First-principles data

| Compound | Space group | Functional | Remark | Result |
|---|---|---|---|---|
| BaPtZn | Cmcm | r2SCAN meta-GGA | - | volume of the conventional unit cell 312.6 Å³; number of formula units Z 4 |
| kesterite-type Cu₂GeS₄Zn | - | DFT (PBEsol) | - | volume of the conventional unit cell 290.8 Å³; number of atoms in the cell 16 |
| LiLu₂O₆Ta | No. 146 | r2SCANh | - | volume of the conventional unit cell (hexagonal axes, Z = 3) 367.5 Å³ |
| Ga3AsS2 | Immm | DFT-LDA | - | volume of the conventional unit cell (Z = 2) 208.1 Å³; volume per atom 17.34 Å³ |
| AlN₂P | No. 51 | rev-vdW-DF2 | - | volume of the conventional unit cell (Z = 2) 94.63 Å³ |
| La2Rh4FeBi3 | P-4m2 | r2SCAN meta-GGA | not the ground state | volume of the conventional unit cell 221.2 Å³; number of formula units Z 1; volume per atom 22.12 Å³ |
| In2PAs | Pm | GFN1-xTB (tight binding) | - | volume of the conventional unit cell 327.3 Å³; number of formula units Z 3; volume per atom 27.28 Å³ |
| Hf5NbPd4Al6 | Amm2 | HSE06 hybrid DFT | - | volume of the conventional unit cell (32 atoms) 577.4 Å³ |